When ordered In<sub>0.6</sub>Al<sub>0.4</sub>P<sub>0.6</sub>As<sub>0.4</sub> in Cm is calculated with PET-OMat-S (machine-learned potential), the Voigt–Reuss–Hill shear modulus is 33.94 GPa, the E<sub>VRH</sub> is 86.12 GPa, the VRH Poisson's ratio is 0.269, the calculated Vickers hardness (empirical relation) is 5.125 GPa, the longitudinal sound speed in the polycrystalline material is 5.032 km/s and the polycrystalline transverse sound velocity is 2.830 km/s.
When CuLa<sub>2</sub>LiO<sub>2</sub>Se<sub>2</sub> in P-4m2 is calculated with MACE-MPA-0 (machine-learned potential), the Voigt–Reuss–Hill shear modulus is 35.14 GPa, the E<sub>VRH</sub> is 90.21 GPa, the C11 is 146.2 GPa, the C12 is 40.95 GPa, the C13 is 47.13 GPa and the C33 is 82.29 GPa.
When Zr2Ti4TaMoGe4 in I4mm is calculated with PET-OMAD-S (machine-learned potential), the Voigt–Reuss–Hill shear modulus is 52.22 GPa, the E<sub>VRH</sub> is 139.9 GPa, the C11 is 270.1 GPa, the C12 is 54.60 GPa, the C13 is 97.15 GPa and the C33 is 278.2 GPa.
When Sn<sub>4</sub>Au<sub>3</sub>CuSb<sub>4</sub> in P-43m is calculated with DFT (PBEsol), the Voigt–Reuss–Hill shear modulus is 10.60 GPa, the E<sub>VRH</sub> is 30.42 GPa, the highest zone-center phonon frequency of the computed cell is 133.6 cm-1, the E<sub>mix</sub> (ref. AuSnSb and CuSnSb, both F-43m) is 7.331 meV atom⁻¹ and the VRH Poisson's ratio is 0.435.
We ran MACE-MPA-0 (machine-learned potential) on Ba2La2O5 in C2/m and found that its Voigt–Reuss–Hill shear modulus is 30.20 GPa, its E<sub>VRH</sub> is 81.15 GPa, its VRH Poisson's ratio is 0.343, its longitudinal sound speed in the polycrystalline material is 4.665 km/s, its polycrystalline transverse sound velocity is 2.278 km/s and its θ<sub>D</sub>^el is 280.5 K.
We ran MACE-MPA-0 (machine-learned potential) on HgCs in Pm-3m and found that its Voigt–Reuss–Hill shear modulus is 2.42 GPa, its E<sub>VRH</sub> is 6.21 GPa, its relative energy vs. the P-1 polymorph is 40.63 meV atom⁻¹, its VRH Poisson's ratio is 0.285, its longitudinal sound speed in the polycrystalline material is 1.212 km/s and its polycrystalline transverse sound velocity is 0.665 km/s.
When CoFeB in Ima2 is calculated with MACE-MPA-0 (machine-learned potential), the Voigt–Reuss–Hill shear modulus is 150.3 GPa, the E<sub>VRH</sub> is 373.0 GPa, the highest zone-center phonon frequency of the computed cell is 509.6 cm-1, the E<sub>mix</sub> (ref. Fe<sub>2</sub>B and Co<sub>2</sub>B, both I4/mcm) is -25.49 meV atom⁻¹, the VRH Poisson's ratio is 0.240 and the longitudinal sound speed in the polycrystalline material is 7.459 km/s.
When ordered In<sub>0.4</sub>Al<sub>0.6</sub>As<sub>0.8</sub>Sb<sub>0.2</sub> in Imm2 is calculated with PET-OMat-S+D3(BJ) (machine-learned potential), the Voigt–Reuss–Hill shear modulus is 30.65 GPa, the E<sub>VRH</sub> is 78.71 GPa, the highest zone-center phonon frequency of the computed cell is 356.9 cm-1, the VRH Poisson's ratio is 0.284, the calculated Vickers hardness (empirical relation) is 4.628 GPa and the longitudinal sound speed in the polycrystalline material is 4.677 km/s.
When In<sub>3</sub>Ta<sub>5</sub> in Cmmm is calculated with PET-OMat-S (machine-learned potential), the Voigt–Reuss–Hill shear modulus is 58.35 GPa, the E<sub>VRH</sub> is 154.7 GPa, the VRH Poisson's ratio is 0.326, the longitudinal sound speed in the polycrystalline material is 4.099 km/s, the polycrystalline transverse sound velocity is 2.084 km/s and the θ<sub>D</sub>^el is 259.2 K.
We ran DFT (PBEsol) on Zn<sub>2</sub>CdS<sub>2</sub>Se in R3m and found that its Voigt–Reuss–Hill shear modulus is 24.26 GPa, its E<sub>VRH</sub> is 64.83 GPa, its C11 is 97.98 GPa, its C12 is 48.76 GPa and its C13 is 43.28 GPa.
We ran DFT (PBEsol) on ordered In<sub>0.75</sub>Ga<sub>0.25</sub>P<sub>0.25</sub>Sb<sub>0.75</sub> in Pm and found that its Voigt–Reuss–Hill shear modulus is 22.46 GPa, its E<sub>VRH</sub> is 58.36 GPa, its VRH Poisson's ratio is 0.299, its calculated Vickers hardness (empirical relation) is 3.392 GPa, its longitudinal sound speed in the polycrystalline material is 3.779 km/s and its polycrystalline transverse sound velocity is 2.023 km/s.
We ran PET-OMat-S (machine-learned potential) on Ir<sub>2</sub>Ta<sub>5</sub>Zr in P-4m2 and found that its Voigt–Reuss–Hill shear modulus is 91.63 GPa, its E<sub>VRH</sub> is 240.6 GPa, its highest zone-center phonon frequency of the computed cell is 277.3 cm-1, its E<sub>mix</sub> (ref. Zr<sub>3</sub>Ir and Ta<sub>3</sub>Ir, both Pm-3n) is 21.26 meV atom⁻¹, its VRH Poisson's ratio is 0.313 and its longitudinal sound speed in the polycrystalline material is 4.551 km/s.
We ran PET-OMat-S (machine-learned potential) on W<sub>4</sub>TaZr in P6<sub>3</sub>mc and found that its Voigt–Reuss–Hill shear modulus is 69.11 GPa, its E<sub>VRH</sub> is 187.4 GPa, its highest zone-center phonon frequency of the computed cell is 268.6 cm-1, its E<sub>mix</sub> (ref. TaW<sub>2</sub> and ZrW<sub>2</sub>, both P63/mmc) is -2.166 meV atom⁻¹, its VRH Poisson's ratio is 0.356 and its longitudinal sound speed in the polycrystalline material is 4.483 km/s.
We ran PET-OMAD-S (machine-learned potential) on GaHf<sub>4</sub>C<sub>2</sub>Se in P-6m2 and found that its Voigt–Reuss–Hill shear modulus is 101.1 GPa, its E<sub>VRH</sub> is 246.1 GPa, its C11 is 271.8 GPa, its C12 is 78.58 GPa, its C13 is 89.03 GPa and its C33 is 251.2 GPa.
We ran PET-OMAD-S (machine-learned potential) on ordered Al<sub>0.5</sub>Ga<sub>0.5</sub>N in Cm and found that its Voigt–Reuss–Hill shear modulus is 106.2 GPa, its E<sub>VRH</sub> is 268.4 GPa, its highest zone-center phonon frequency of the computed cell is 694.8 cm-1, its E<sub>mix</sub> (ref. AlN and GaN, both P63mc) is 2.318 meV atom⁻¹, its VRH Poisson's ratio is 0.264 and its calculated Vickers hardness (empirical relation) is 16.03 GPa.
When Ga2AlAsTe2S in Cm is calculated with MACE-MPA-0 (machine-learned potential), the Voigt–Reuss–Hill shear modulus is 19.30 GPa, the E<sub>VRH</sub> is 48.56 GPa, the highest zone-center phonon frequency of the computed cell is 449.2 cm-1, the E<sub>mix</sub> (ref. Ga<sub>2</sub>AlAsTe<sub>3</sub> and Ga<sub>2</sub>AlAsS<sub>3</sub>, both Cm) is -11.46 meV atom⁻¹, the VRH Poisson's ratio is 0.258 and the longitudinal sound speed in the polycrystalline material is 3.630 km/s.